Simulation summary

Q: What does r2SCAN+U give for K₂AuPuO₆ (I4/mmm)?
A: The energy above hull is 61 meV/atom and the density is 6.60 g/cm³.

Task: estimate the r2SCAN meta-GGA result for Ra₃NpO₆ (C2/m).
Answer: energy above hull 0.0 meV/atom, cohesive energy 5.66 eV/atom, density 8.59 g/cm³ and formation energy with spin-orbit coupling -3.106 eV/atom

Task: estimate the r2SCAN meta-GGA result for IrBiAs (P21/c).
Answer: energy above hull 0.0 meV/atom, cohesive energy 4.42 eV/atom, density 12.43 g/cm³ and formation energy with spin-orbit coupling -0.284 eV/atom

Q: What does r2SCAN+rVV10 give for LiPaBr₅ (C2/c)?
A: The energy above hull is 70 meV/atom, the cohesive energy is 3.91 eV/atom, the density is 4.35 g/cm³ and the formation energy with spin-orbit coupling is -1.633 eV/atom.